At the mBJ level, BaCdO2 (space group P4/nmm) shows a median of the energy distribution of optical transitions of 8.119 eV. At the r²SCAN with HSE06 band edges level, a V$_{\mathrm{O}}$ center in lanthanum zirconium oxide (La$_4$Zr$_3$O$_{12}$) (space group P1) (site 1a at 0.66 0.49 0.18) shows a ZPL (h⁺ capture at q = +1) of 4.04 eV, a Franck–Condon shift for hole capture at charge +1 of 1.07 eV, a mean phonon energy ħω for hole capture at q = +1 of 48 meV, a lower-bound Huang-Rhys factor for capture of a hole by the defect with charge +1 of 22.0, a classical hole capture barrier (q = +1) of 2.08 eV and a PL peak position for radiative hole capture by the +1 charge state of 2.98 eV. According to r²SCAN+DMFT at 600 K with a fixed double counting, paramagnetic, Mo$_3$Co intermetallic (space group Pm$\bar{3}$n) (double counting: fixed, bands: r2scan, kelvin: 600) has a DMFT spectral gap in the paramagnetic state of 0.0 eV, a m*/m$_{band}$ (DMFT) of 1.38, a Sommerfeld coefficient γ per formula unit from DMFT of 19.2 mJ/(mol K²), a maximum single-axis long-lived local moment of the paramagnetic phase from DMFT of 0.46 μ_B and a highest DMFT-calculated instantaneous local moment along the quantization axis of 1.75 μ_B. According to DFT-r2SCAN, a (111) slab of titanium boride (Ti$_2$B) (space group Fm$\bar{3}$m) has a work function φ of 2.67 eV. According to r²SCAN+U, strontium manganese niobium oxide (Sr$_2$MnNbO$_6$) (space group I4/m) has an EFG tensor eigenvalue V$_{zz}$ for Sr of -2.45 ×10²¹ V/m², an asymmetry parameter of the electric field gradient at Sr of 0.00, a magnitude of C$_Q$(Sr) of 18.1 MHz, a highest nuclear quadrupole resonance frequency of strontium of 3.02 MHz, an EFG tensor eigenvalue V$_{zz}$ for Mn of -3.41 ×10²¹ V/m² and an asymmetry parameter of the electric field gradient at Mn of 0.01. At the HSE06+D3(BJ) level, a neutral Sb$_{\mathrm{Te}}$ center in Sb$_4$Te$_2$S (space group R$\bar{3}$m) (28-atom cell) shows a calculated highest occupied to lowest unoccupied eigenvalue gap of 0.000 eV. According to r²SCAN + spin-orbit coupling, electrons as charge carriers in copper selenophosphate (space group I$\bar{4}$2m) (remark: The undoped crystal's own electrons and holes change the coefficient by 10 μV/K or more up to 10¹⁸ per cm³ at 300 K, up to 10¹⁹ at 600 K and up to 10²⁰ at 900 K, and the second set's often at heavier doping and lower temperature too. Those values hang on the gap, and on giving electrons and holes the same relaxation time. r2SCAN usually makes a gap too narrow. HSE06 gives these bands a gap of 0.89 eV) has a peak thermoelectric power factor per relaxation time at 300 K of 5.8 ×10¹⁰ W/(m K² s), a peak thermoelectric power factor per relaxation time at 600 K of 16 ×10¹⁰ W/(m K² s) and a peak thermoelectric power factor per relaxation time at 900 K of 32 ×10¹⁰ W/(m K² s). According to r²SCAN+rVV10, a trigonal TiTe$_2$ (0001)/tetragonal CuInS$_2$ (101) stack (remark: this method failed a lab check: work of separation) has a work of separation W$_{sep}$ of 0.249 J/m^2. At the r²SCAN+rVV10 with HSE06 band edges level, a F$_{\mathrm{S}}$ center in As$_2$SeS$_2$ (space group P2$_1$/c) (site 4e at 0.37 0.63 0.38, in the growth that favours it most) (remark: further charges may be stable) shows a defect formation energy at the valence band maximum (q = +1) of -0.09 eV, a defect formation energy at the valence band maximum (q = 0) of 1.10 eV and a defect formation energy at the valence band maximum (q = -1) of 2.29 eV. At the DFT-PBEsol level, MgZr$_2$Rh intermetallic (space group P4mm) shows a formation energy per atom of -0.39 eV/atom. According to r²SCAN+U, CaCuO2 (space group P4/mmm) has an energy above the convex hull of 13 meV atom⁻¹ and a density of 4.82 g/cm³. At the r²SCAN + spin-orbit coupling level, electrons as charge carriers in CuSnAsS$_4$ (space group Imma) (remark: The undoped crystal's own electrons and holes change the coefficient by 10 μV/K or more up to 10¹⁹ per cm³ at 600 K and up to 10²⁰ at 900 K, and the second set's often at heavier doping and lower temperature too. Those values hang on the gap, and on giving electrons and holes the same relaxation time. r2SCAN usually makes a gap too narrow. HSE06 gives these bands a gap of 0.66 eV) shows a peak thermoelectric power factor per relaxation time at 300 K of 7.1 ×10¹⁰ W/(m K² s), a peak thermoelectric power factor per relaxation time at 600 K of 18 ×10¹⁰ W/(m K² s) and a peak thermoelectric power factor per relaxation time at 900 K of 29 ×10¹⁰ W/(m K² s). According to rVV10, a 2D slab of palladium vanadium telluride (PdV$_2$Te$_6$) (space group C2/m) (1 layer) has a cleavage energy E$_{cl}$ of 0.53 J/m^2. At the DFT-PBEsol level, BaCa2Mg (space group Fm-3m) shows a calculated band gap E$_g$ of 0.00 eV. According to DFT-r2SCAN, LiScPdSn intermetallic (space group F$\bar{4}$3m) has a slope of E$_g$ versus pressure of 16.7 meV/GPa, a calculated bandgap volume deformation potential α$_V$ of -1.66 eV, a calculated slope of the minimum direct gap vs. ln(V/V$_0$) of -1.64 eV and a modulus of hydrostatic compression of 99.5 GPa. According to DFT-r2SCAN, Mg$_2$CuIn$_3$ intermetallic (space group Cmcm) has an imaginary dielectric function ε$_2$ (interband only) at 0.5 eV of 145, an imaginary dielectric function ε$_2$ (interband only) at 0.75 eV of 71, an imaginary dielectric function ε$_2$ (interband only) at 1 eV of 47, an imaginary dielectric function ε$_2$ (interband only) at 1.25 eV of 40, an imaginary dielectric function ε$_2$ (interband only) at 1.5 eV of 39 and an imaginary dielectric function ε$_2$ (interband only) at 2 eV of 21.